DFT results

We ran r2SCAN on Rb₂PaF₇ in C2/c and found that its E above hull is 0.0 meV atom⁻¹, its crystal binding energy relative to isolated atoms is 5.17 eV per atom, its density ρ is 5.35 g/cc and its SOC-corrected formation energy is -3.777 eV per atom.